Computed values

At the r²SCAN level, BaMg2Al2N4 in P4/m shows a cell volume (18 atoms) of 231.5 Å³.
According to rVV10, Hf$_{4}$ZrS$_{5}$Se$_{5}$ in P3m1 has a cell volume (15 atoms) of 364.5 Å³.
At the PET-OMat-S (machine-learned potential) level, AuAgIn6 in R-3m shows a cell volume (hexagonal axes) of 639.8 Å³ and a number of atoms in the cell of 24.
At the r²SCAN+rVV10 level, Y$_{4}$SbP$_{2}$ in Cmcm shows a cell volume of 721.6 Å³ and a number of atoms in the cell of 28.
According to r²SCAN, RuCoNi$_{2}$Si$_{8}$ in R$\bar{3}$m has a cell volume (hexagonal axes) of 477.2 Å³ and a number of atoms in the cell of 36.
At the r²SCAN level, Ta$_{12}$NiRh$_{3}$ in Fm$\bar{3}$ shows a cell volume (Z = 4) of 1078 Å³.
According to r²SCAN-L, Pb$_{6}$CdSe$_{7}$ in I4/mmm has a cell volume of 811.0 Å³ and a number of formula units Z of 2.
According to r²SCAN+rVV10, HfSb$_{5}$Se$_{12}$ in P$\bar{1}$ has a cell volume of 1024 Å³, a number of formula units Z of 2 and a volume per atom of 28.44 Å³.
According to PBEsol, MgTi$_{2}$Mo in P4/mmm has a cell volume (4 atoms) of 68.99 Å³.
At the MACE-MPA-0 (machine-learned potential) level, Li$_{5}$RhO$_{4}$ in C2/m shows a cell volume of 209.8 Å³ and a number of formula units Z of 2.
At the PBE level, MoSiC$_{2}$ in R3m shows a cell volume (hexagonal axes) of 140.7 Å³ and a number of atoms in the cell of 12.
According to PBEsol, Ag$_{2}$GaBSe$_{4}$ in I$\bar{4}$ has a cell volume (16 atoms) of 342.4 Å³.